compound, symmetry, system, method, remark, result
InCr3VTe8, "R3m, #160", -, r2SCAN+rVV10, -, crystal density 6.12 g cm⁻³
RbKAuAs, Ama2, "Cd substituting for Au, 1 in 8", DFT (LDA), doubtful: it includes the strain energy of another functional's geometry, substitutional energy 0.93 eV
BaLaCuS3, "Pnma, #62", -, DFT (r2SCAN), -, "rms displacement u_rms of Ba along [100] at T = 298 K 0.095 Å; rms vibrational amplitude of Ba in the b direction at 298 K 0.087 Å; root mean square atomic displacement (Ba, ∥ c, 298 K) 0.096 Å; rms displacement u_rms of La along [100] at T = 298 K 0.088 Å; rms vibrational amplitude of La in the b direction at 298 K 0.082 Å; root mean square atomic displacement (La, ∥ c, 298 K) 0.090 Å"
ZnNbF6, "P-1, #2", -, DFT (r2SCAN), -, hole effective mass at 7° from [1−10] 6.1 m_0; hole effective mass at 12° from [011] 18 m_0; hole effective mass at 19° from [11−1] 49 m_0
SrNi6Cu6, "Immm, #71", -, DFT (r2SCAN), -, imaginary dielectric function ε_2 (interband only) at 0.5 eV 86; imaginary dielectric function ε_2 (interband only) at 0.75 eV 52; imaginary dielectric function ε_2 (interband only) at 1 eV 35; imaginary dielectric function ε_2 (interband only) at 1.25 eV 30; imaginary dielectric function ε_2 (interband only) at 1.5 eV 23; imaginary dielectric function ε_2 (interband only) at 2 eV 17
Fe2PdAg, "Pmma, #51", -, DFT (r2SCAN), -, mean atomic volume 14.0 Å³ per atom
indium metal (In), "I4/mmm, #139", "ε_[001] = +3%, uniaxial", hybrid DFT (HSE06), -, DOS within ~0.2 eV of E_F 0.378 states/eV per atom; average Fermi velocity 17.71 10⁵ m/s
FeSi, Pm-3m, -, DFT (r2SCAN), -, ħω_max 61 meV
CuAlI2Cl2, "C2, #5", -, r2SCAN+rVV10, -, ⟨V_Bader⟩(Cu) 15.9 Å³; ⟨V_Bader⟩(Al) 5.6 Å³; ⟨V_Bader⟩(I) 47.8 Å³; ⟨V_Bader⟩(Cl) 32.6 Å³
Ca2InGe, "P2_1/m, #11", -, DFT (r2SCAN), -, minimum In–Ge interatomic distance 2.76 Å; minimum Ca–Ge interatomic distance 3.15 Å
CaMg2P2, "P-3m1, #164", for T = 600 K, DFT (r2SCAN), -, lattice heat conductivity 4.0 W/(m K); phonon thermal conductivity of the isotopically pure crystal 4.0 W/(m K); lattice thermal conductivity at a grain size of 100 nm 3.2 W/(m K); lattice thermal diffusivity 2.1 mm²/s; volumetric heat capacity at constant volume 1.87 MJ/(m³ K); heat-capacity-weighted phonon–phonon linewidth in per cent of frequency 2.6
MnCo2Ga8, Cmmm, "(110) surface, 12.8 Å film", DFT-PBEsol, -, theoretical E_gap 0.00 eV